When Al2ScZn (F-43m) is calculated with MS2, the unit-cell volume is 273.6 Å³, the number of atoms in the cell is 16 and the volume per atom is 17.10 Å³.

We ran r2SCAN meta-GGA on C38-type MnAlGe and found that its unit-cell volume is 89.04 Å³ and its number of formula units Z is 2.

When tetragonal HfZrSiGeO8 (#119) is calculated with PBE+rVV10L, the unit-cell volume is 274.3 Å³ and the number of atoms in the cell is 24.

We ran r2SCAN meta-GGA on Sc2Mg2Ag (I4/mmm) and found that its unit-cell volume (10 atoms) is 219.6 Å³.

When AlB2-type MgB2 (P6/mmm) is calculated with DFT (PBE), the unit-cell volume (3 atoms) is 28.81 Å³.

We ran DFT (PBE) on Au2Pd2In3Sn (Pmm2) and found that its unit-cell volume is 164.4 Å³, its number of atoms in the cell is 8 and its volume per atom is 20.55 Å³.

When B1 CdSe is calculated with r2SCAN+rVV10, the unit-cell volume is 180.9 Å³ and the number of atoms in the cell is 8.

We ran r2SCAN meta-GGA on CaAu12Pb3Bi2 (Imm2) and found that its unit-cell volume is 775.1 Å³, its number of formula units Z is 2 and its volume per atom is 21.53 Å³.